Simulation summary

r²SCAN run on monoclinic HfO2, vacancy-Si pair (V_Hf–Si_Hf) (remark: Si_Hf–v_Hf can rearrange into a lower defect) finished: metastable ε(2-/-) − Ev = 0.83 eV, metastable ε(3-/2-) − Ev = 0.56 eV